| Crystal | Theory | Remark | Result |
|---|---|---|---|
| isoferroplatinum (Pt₃Fe) | DFT (LDA) | not the ground state | net magnetic moment 4.22 μB/formula unit |
| tetragonal cerium dicarbide | r2SCAN-L | in its own antiferromagnetic order | total spin moment per formula unit 0.00 μB |